Calculated properties

* BaAlSiF (P3m1): r2SCAN+rVV10 crystallographic density D_x 3.92 g/cm^3, atomization energy per atom 4.63 eV atom⁻¹
* Cd2InPt2 (P4/mbm): r2SCAN meta-GGA E_form -0.4 eV atom⁻¹
* C2CaK2O6 (R-3m): MACE-MPA-0 (machine-learned potential) E_form -2.2 eV atom⁻¹
* Na4Nb3O12Sb (R-3): r2SCAN meta-GGA magnetic moment 0.0 μB/atom
* BaPb3Se4 (Pm-3m): r2SCAN+rVV10, averaged at 300 K direction-averaged hole mass 0.21 m0
* Ca2PbSnTe4 (P4/mmm): r2SCAN meta-GGA compression modulus 42 GPa
* Cr5F13 (P-1): r2SCAN+U maximum local magnetic moment 2.98 μ_B, μ_0M_s 0.00 T, E(lowest non-FM order) − E(FM) -20 meV per magnetic atom
* α-B2Mo, at 16 GPa: GGA-PBEsol lattice constant a 2.978 Å, lattice parameter c 3.219 Å, crystallographic density D_x 7.899 g/cm^3, average nearest-neighbor distance 1.931 Å, min. Mo–1NN distance 2.355 Å, longest Mo–X distance (X = first-shell neighbor) 2.355 Å; vs experimental value: B2Mo (hexagonal, P6/mmm) at ambient pressure: a = 3, c = 3.1 Å, density = 7.8 g/cm³
* rock-salt CaO (Fm-3m), at 5 GPa: PBE+D3 calculated minimum direct band gap 3.976 eV; vs experimental value: CaO (NaCl type, Fm-3m) at ambient pressure: smallest direct gap = 6.88 eV (single crystal, 2 K, direct gap at X point)
* NbVC (P3m1): GGA-PBE calculated band gap 0.0 eV
* AlCa2LaO5 (P4mm): r2SCAN meta-GGA crystallographic density D_x 4.73 g/cm^3, formation energy with respect to competing phases 58 meV per atom
* fluorite CdF2: DFT-LDA hole conductivity effective mass (directional harmonic mean) 2.731 m0
* SrLaTiO4 (Cmcm), double counting: following, kelvin: 600: PBEsol+DMFT at 600 K, paramagnetic DMFT bandgap E_g in the PM phase 0.0 eV, correlation-induced mass enhancement calculated with DMFT 2.2, Sommerfeld coefficient γ per formula unit from DMFT 25.7 mJ/(mol K²), maximum persistent local magnetic moment along one axis in the paramagnetic state (DMFT) 0.6 μ_B, largest instantaneous local magnetic moment along one axis from DMFT 1.34 μ_B
* α-O2Pt (P-3m1), free-standing 2D crystal, 5 layers: PBE+D3(BJ) cleavage energy E_cl 0.5 J/m2
* hcp Zn (P63/mmc): GGA-PBE (remark: doubtful) D(E) averaged from about 0.2 eV below to about 0.2 eV above E_F 0.195 states/eV per atom, average v_F 13.83 10⁵ m/s
* AuBaSi (P-6m2), pair: Au Si: a learned potential ML-potential energy change for the most favourable interchange of two atoms (ML-relaxed cells, not DFT-relaxed) -0.19 eV, ΔE of the lowest-energy other atomic arrangement vs. the reference crystal by machine-learning force field (minimal cells, or any cell if clearly more stable than the reference, MLFF-relaxed and not DFT-relaxed) -18 meV per atom